WC predicts that In₂Pd₄Ti₃ (P3̄m1) (remark: another spin order may be lower) has a total magnetic moment of 0.72 μB per formula unit.
r2SCAN+rVV10 gives TlAg3TiSe4 (P-43m) a total magnetic moment of 0.00 μB per formula unit.
r2SCAN+rVV10 predicts that Bi₂SI (R3̄m) has a total magnetic moment of 0.00 μB per formula unit.
r2SCAN+rVV10 predicts that KNa2Li2Bi4 (I4mm) has a total magnetic moment of 0.00 μB per formula unit.
DFT-HSE06 gives β-niobium oxynitride a total magnetic moment of 0.00 μB per formula unit.
DFT-PBEsol predicts that B1 chromium monocarbide (remark: other calculations of this phase find no net moment) has a total magnetic moment of 0.70 μB per formula unit.
optB88-vdW predicts that Rh₃Ca₂ (Immm) (remark: other calculations of this phase find no net moment) has a total magnetic moment of 1.07 μB per formula unit.
r2SCAN+D4 gives α-ZrNI (Pmmn) a total magnetic moment of 0.00 μB per formula unit.
DFT-PBEsol predicts that AlPd₂V (Fm3̄m) (remark: not the ground state) has a total magnetic moment of 1.80 μB per formula unit.
PBEsol+SOC predicts that MgNi₇ (Fm3̄m) has a total magnetic moment of 2.95 μB per formula unit.
DFT-r2SCAN predicts that CuPt₄Co (P4/mmm) has a total magnetic moment of 0.00 μB per formula unit.
vdW-DF-cx predicts that NiCo₃ (P4/mmm) has a total magnetic moment of 5.42 μB per formula unit.
DFT-r2SCAN gives Ta₂AgLaO₇ (I4̄m2) a total magnetic moment of 0.00 μB per formula unit.
DFT-r2SCAN gives LiTiOF3 (P1) a total magnetic moment of 0.00 μB per formula unit.
r2SCAN+rVV10 gives W₂SnPbO₈ (C2) a total magnetic moment of 0.00 μB per formula unit.
r2SCAN+U gives CuCo3O6 (R32) a total magnetic moment of 0.00 μB per formula unit.
r2SCAN+rVV10 gives Cd₃LaTlSe₅ (R3m) a total magnetic moment of 0.00 μB per formula unit.
DFT-r2SCAN gives Cs2AgCl (R-3m) a total magnetic moment of 0.00 μB per formula unit.
DFT-r2SCAN gives ZrSiSb (Pnma) a total magnetic moment of 0.00 μB per formula unit.
r2SCAN+U predicts that grattarolaite (Fe₃O₇P) has a total magnetic moment of 0.00 μB per formula unit.
DFT-r2SCAN predicts that CoMo₂B₂ (Immm) has a total magnetic moment of 0.00 μB per formula unit.
DFT-r2SCAN gives Ga₇Te₁₀ (R32) a total magnetic moment of 0.00 μB per formula unit.
DFT-r2SCAN gives Zr3Co3Ge2P (P-62m) a total magnetic moment of 0.00 μB per formula unit.
DFT-r2SCAN predicts that Ga₄Ni₃Si₃ (Im3̄m) has a total magnetic moment of 0.00 μB per formula unit.
DFT (LDA) gives CrZnTe2 (R-3m) (remark: not the ground state) a total magnetic moment of 3.23 μB per formula unit.
DFT-r2SCAN predicts that Fe₅MnB₃ (C222) has a total magnetic moment of 14.51 μB per formula unit.
DFT-PBEsol predicts that Cu₁₀Ni₅Co (Cmmm) (remark: another spin order may be lower) has a total magnetic moment of 2.47 μB per formula unit.
DFT (LDA) gives TiCo2In (Fm-3m) (remark: other calculations of this phase find no net moment) a total magnetic moment of 0.84 μB per formula unit.
DFT-r2SCAN predicts that FeCaO₂ (P4̄2₁m) has a total magnetic moment of 0.00 μB per formula unit.
r2SCAN+U gives CrCoCuO₄ (P4₁22) a total magnetic moment of 4.00 μB per formula unit.
DFT-r2SCAN predicts that PuCsH₂F₆ (C2/c) has a total magnetic moment of 0.00 μB per formula unit.
DFT-HSE06 predicts that TcCrAcNaO₆ (Cm) has a total magnetic moment of 1.0 μB per formula unit.